Calculated properties

compound & symmetry & case & theory & remark & result \\
\hline
Zr$_2$GaGe (zirconium gallium germanide) & P2$_1$/m & - & DFT (r2SCAN) & - & average net Bader charge per Zr atom 1.34 e; average net Bader charge per Ga atom -1.16 e; average net Bader charge per Ge atom -1.53 e \\
K$_2$P$_2$S$_6$ & Immm & - & r2SCAN+rVV10 & - & nearest-neighbour P–S distance 1.97 Å; nearest-neighbour K–S distance 3.39 Å \\
Cs$_3$KAg$_2$H$_6$ (cesium potassium silver hydride) & P$\bar{3}$m1 & - & r2SCAN+rVV10 & - & nearest-neighbour Ag–H distance 1.77 Å; nearest-neighbour K–H distance 2.68 Å; nearest-neighbour Cs–H distance 2.96 Å \\
K$_2$CrH$_2$F$_8$ & P2$_1$/c & - & r2SCAN+U & - & magnetic moment at the Cr site 1.62 μ_B \\
Sr$_2$Zn$_6$Si$_3$ (strontium zinc silicide) & P$\bar{6}$2m & - & DFT (r2SCAN) & - & cell volume per atom 19.2 Å^3/atom \\
amorphous Si46Mg22Al17Zr15 oxide & - & - & r2SCAN+rVV10 & a learned potential made the glass; this method failed its lab check; its conductivities tend to be low & κ$_{AF}$(100 K) 0.442 W/(m·K); κ$_{AF}$(150 K) 0.630 W/(m·K); κ$_{AF}$(200 K) 0.762 W/(m·K); κ$_{AF}$(250 K) 0.856 W/(m·K); κ$_{AF}$(400 K) 1.02 W/(m·K); κ$_{AF}$(500 K) 1.07 W/(m·K) \\
gallium nitride & P6$_3$mc & nickel diffusing interstitially, wurtzite, neutral & hybrid DFT (HSE06) & - & E$_m$ in the (0 0 1) plane 0.88 eV \\
InAl$_2$P$_3$ (indium aluminum phosphide) & P3m1 & pressurized to 1 GPa & HSE03 & - & calculated min. direct gap 2.637 eV \\
MnNi$_2$Rh intermetallic & P4/mmm & - & DFT (r2SCAN) & - & cell volume per atom 12.1 Å^3/atom \\
PdAu$_6$Al$_2$ intermetallic & C2/m & - & DFT (r2SCAN) & - & electric field gradient (EFG) V$_{zz}$ at palladium nuclei -4.44 ×10²¹ V/m²; quadrupole asymmetry parameter for palladium 0.38; magnitude of C$_Q$(Pd) 70.8 MHz; position of the highest-frequency peak in the palladium NQR spectrum 20.7 MHz; electric field gradient (EFG) V$_{zz}$ at aluminum nuclei 1.28 ×10²¹ V/m²; quadrupole asymmetry parameter for aluminum 0.77 \\
YSc3Sb3Te & Immm & Immm order with 50% unlike pairs & DFT-PBEsol & - & cell volume per atom 25.6 Å^3/atom \\
CuMnHfSe$_4$ (copper manganese hafnium selenide) & Imma & - & DFT (r2SCAN) & - & magnitude of C$_Q$(Mn) 10.6 MHz; position of the highest-frequency peak in the manganese NQR spectrum 3.18 MHz; electric field gradient (EFG) V$_{zz}$ at hafnium nuclei 4.84 ×10²¹ V/m²; quadrupole asymmetry parameter for hafnium 0.36; magnitude of C$_Q$(Hf) 394 MHz; position of the highest-frequency peak in the hafnium NQR spectrum 83.4 MHz \\
NaTaO$_3$/PbGeO$_3$ heterojunction on LaAlO$_3$(001) & - & - & a dielectric-dependent hybrid + SOC & this method failed a lab check: barrier for electrons & E$_c$(PbGeO$_3$) - E$_c$(NaTaO$_3$) -2.219 eV \\
Na2ZnSiTe4 & I-42m & - & r2SCAN+rVV10 & - & r2SCAN-BTE κ$_l$ ∥ a at 300 K 0.45 W/(m·K); lattice thermal conductivity along the b axis at 300 K (BTE, r2SCAN) 0.45 W/(m·K); lattice thermal conductivity along the c axis at 300 K (BTE, r2SCAN) 1.22 W/(m·K); Λ at κ$_{cum}$/κ$_L$ = 0.5 (r2SCAN phonon BTE, 300 K) 6.7 nm; r2SCAN-BTE orientationally averaged lattice thermal conductivity at 300 K in the isotopically pure limit 0.72 W/(m·K); relative weight of four-phonon processes in the scattering of heat-conducting phonons at 300 K (r2SCAN Boltzmann transport) 24.9 % \\
zincblende beryllium sulfide & F$\bar{4}$3m & -1% (001) biaxial strain & PBEsol+D3(BJ) & - & electron effective mass m* 0.35 m_0 \\
GaAl$_7$N$_4$As$_4$ & R3m & - & DFT (r2SCAN) & - & cell volume per atom 16.1 Å^3/atom \\
Im$\bar{3}$m Na (110) deposited on Fd$\bar{3}$m YPt$_2$ (111) & - & - & r2SCAN+rVV10 & - & work of separation (WoS) 1.52 J/m2; shortest film–substrate distance 2.78 Å; V$_{CPD}$ -2.02 eV \\
Pt$_5$Cu$_4$ intermetallic & I4/mmm & - & DFT-PBEsol & - & lowest optical-branch frequency at the BZ center (negative for an imaginary mode) 83.67 1/cm \\
C13H15ClN2O & P21 & - & r2SCAN+rVV10 & - & electron effective mass m$_e$* at 2° from c 1.7 m_0; m$_e$* along b 4.2 m_0; conduction-band effective mass 2° off the bc-plane normal 29 m_0 \\
CuNiMn$_4$Se$_8$ (copper nickel manganese selenide) & F$\bar{4}$3m & - & DFT (r2SCAN) & metallic, and in good metals electrons carry most of the heat & bulk-to-shear modulus ratio 2.85; speed of longitudinal sound waves 4.22 km/s; transverse wave speed c$_T$ 2.06 km/s; Debye velocity 2.32 km/s; Θ$_D$ 253 K; κ$_{ph}$,min 0.63 W/(m·K) \\
C₅H₁₁CoNO₇S & P2₁, No. 4 & - & hybrid DFT (HSE06) & - & ion-clamped dielectric constant 2.60; RI 1.61; birefringence δ 0.053; optical reflectivity at photon energies below E$_g$ 0.055; electronic polarizability α$_e$ 19.3 Å³ per formula unit \\
CaAgSeI & R-3m & - & r2SCAN+rVV10 & - & calculated direct band gap 2.01 eV; calculated band-gap energy (incl. SOC) 1.87 eV \\
cubic perovskite cesium calcium chloride & - & - & HSEsol & - & heat of formation -2.48 eV/atom \\
X2-scandium oxyorthosilicate & - & - & rigid-ion Morse (force field) & - & cell volume per atom 12.1 Å^3/atom \\